Task: estimate the r2SCAN+rVV10 result for Cm2Sb (I4/mmm).
Answer: L* (CIELAB colour) 70, a* value 2, b* (CIELAB color) -2 and chroma (C*_ab) 3

Task: estimate the r2SCAN+rVV10 result for trigonal Pd6Ba3Sb2As (No. 164).
Answer: L* (CIELAB colour) 69, a* value 4, b* (CIELAB color) 3 and chroma (C*_ab) 5